DFT results

Formula  Space group  Theory  Remark  Total spin moment [μB/formula unit]
Al4 O15 Sr6 Y2  C2, monoclinic  r2SCAN+rVV10  -  0.00
Al1 As1 Mn1 Se1  Pmm2, orthorhombic  DFT (r2SCAN)  -  0.00
CaTe2Br  C2  r2SCAN+rVV10  -  0.00
Na1 O5 Tc1 V1  C2/c, monoclinic  DFT (r2SCAN)  -  0.00
Ir1 O6 Pb2 Tl2  P-1, triclinic  DFT (r2SCAN)  -  0.00
CsNO2  Cmcm  r2SCAN+rVV10  -  0.00
strontium disulfide  I4/mcm, tetragonal  r2SCAN+rVV10  -  0.00
V4PbO8  C2/m  DFT (r2SCAN)  another spin order may be lower  1.76